Simulation summary

Crystal  Symmetry  Case  Theory  Electron lifetime at 2 eV (G0W0 on PBEsol) [fs]  Electron λ_inel (2 eV, G₀W₀ on PBEsol) [nm]  Inelastic lifetime τ of 2 eV holes from PBEsol-based G0W0 [fs]  Hole inelastic mean free path at 2 eV (G0W0 on top of PBEsol) [nm]  Electron λ_inel (5 eV, G₀W₀ on PBEsol) [nm]
A15 Mo3Al  Pm-3n  start: PBEsol  G0W0@PBEsol  9.9  3.7  10.2  3.1  1.1